Calculated properties

crystal, space group, functional, result
Na4Sn3S8, "C2/c, No. 15", DFT-r2SCAN, elastic constant (C44) 12.4 GPa; elastic constant (C55) 16.9 GPa; elastic constant (C66) 20.6 GPa; elastic constant (C15) 4.7 GPa; elastic constant (C25) 0.6 GPa; elastic constant (C35) 14.4 GPa
Hf2S3, "C2/m, No. 12", DFT-r2SCAN, elastic constant (C44) 60.1 GPa; elastic constant (C55) 67.4 GPa; elastic constant (C66) 59.9 GPa; elastic constant (C15) -26.3 GPa; elastic constant (C25) 24.1 GPa; elastic constant (C35) -4.3 GPa
NiSnTe, Pmn21, DFT-r2SCAN, elastic constant (C11) 127 GPa; elastic constant (C12) 41.7 GPa; elastic constant (C13) 76.2 GPa; elastic constant (C22) 181 GPa; elastic constant (C23) 56.8 GPa; elastic constant (C33) 120 GPa
Ca2In, "Pnma, No. 62", DFT-r2SCAN, elastic constant (C11) 42.6 GPa; elastic constant (C12) 18.7 GPa; elastic constant (C13) 13.0 GPa; elastic constant (C22) 65.4 GPa; elastic constant (C23) 21.1 GPa; elastic constant (C33) 60.8 GPa
Cu3TeS, P21/m, r2SCAN+rVV10, elastic constant (C11) 62.4 GPa; elastic constant (C12) 51.6 GPa; elastic constant (C13) 42.1 GPa; elastic constant (C22) 128 GPa; elastic constant (C23) 39.0 GPa; elastic constant (C33) 65.7 GPa
Sr2ZnWO6, P21/c, DFT-r2SCAN, elastic constant (C11) 245 GPa; elastic constant (C12) 93.2 GPa; elastic constant (C13) 131 GPa; elastic constant (C22) 235 GPa; elastic constant (C23) 109 GPa; elastic constant (C33) 211 GPa
actinium chloride (AcCl3), "P63/m, No. 176", r2SCAN+rVV10, elastic constant (C11) 42.8 GPa; elastic constant (C12) 19.9 GPa; elastic constant (C13) 26.8 GPa; elastic constant (C33) 72.2 GPa; elastic constant (C44) 25.3 GPa
Sr2Cu(HSeO3)2(SeO3)2, "P-1, No. 2", DFT-r2SCAN, elastic constant (C11) 110 GPa; elastic constant (C12) 18.4 GPa; elastic constant (C13) 26.6 GPa; elastic constant (C22) 70.8 GPa; elastic constant (C23) 15.1 GPa; elastic constant (C33) 64.5 GPa